{"compound": "MoRh₆Zn", "space_group": "P4/mmm", "method": "r²SCAN", "⟨V_Bader⟩(Mo) [Å^3]": 12.1, "⟨V_Bader⟩(Rh) [Å^3]": 14.7, "⟨V_Bader⟩(Zn) [Å^3]": 10.7}
{"compound": "NiPt", "space_group": "I4₁/amd", "method": "r²SCAN", "⟨V_Bader⟩(Ni) [Å^3]": 10.1, "⟨V_Bader⟩(Pt) [Å^3]": 16.2}
{"compound": "Gd₃Cu₄Ge₄", "space_group": "Immm", "method": "r²SCAN", "⟨V_Bader⟩(Gd) [Å^3]": 17.2, "⟨V_Bader⟩(Cu) [Å^3]": 14.7, "⟨V_Bader⟩(Ge) [Å^3]": 21.5}
{"compound": "Tl₂PtRh₂Se₆", "space_group": "C2/m", "method": "r²SCAN+rVV10", "⟨V_Bader⟩(Tl) [Å^3]": 29.6, "⟨V_Bader⟩(Pt) [Å^3]": 17.9, "⟨V_Bader⟩(Rh) [Å^3]": 15.7, "⟨V_Bader⟩(Se) [Å^3]": 25.5}
{"compound": "Ba3PbUS6", "space_group": "R-3c", "method": "r²SCAN+rVV10", "⟨V_Bader⟩(Ba) [Å^3]": 27.2, "⟨V_Bader⟩(Pb) [Å^3]": 27.0, "⟨V_Bader⟩(U) [Å^3]": 18.8, "⟨V_Bader⟩(S) [Å^3]": 31.6}
{"compound": "HfPd₅Ag₂", "space_group": "I4/mmm", "method": "r²SCAN", "⟨V_Bader⟩(Hf) [Å^3]": 12.3, "⟨V_Bader⟩(Pd) [Å^3]": 16.7, "⟨V_Bader⟩(Ag) [Å^3]": 16.0}